AlOCl in Pca21 by r²SCAN -> optical dielectric constant 2.54
BaTaVO6 in Pc by r²SCAN -> optical dielectric constant 4.89, lowest zone-center optical phonon frequency 56 cm⁻¹, frequency of the highest optical mode at the Γ point (LO–TO splitting included) 953 cm⁻¹, average frequency ω_avg of the polar lattice vibrations 105 cm⁻¹
LiBaCoH₆ in R3m, #160 by r²SCAN -> optical dielectric constant 3.62, lowest zone-center optical phonon frequency 108 cm⁻¹, frequency of the highest optical mode at the Γ point (LO–TO splitting included) 1842 cm⁻¹
KHoTi₂O₆ in Pmc2₁, #26 by r²SCAN -> optical dielectric constant 5.33, lowest zone-center optical phonon frequency 95 cm⁻¹, frequency of the highest optical mode at the Γ point (LO–TO splitting included) 839 cm⁻¹, average frequency ω_avg of the polar lattice vibrations 151 cm⁻¹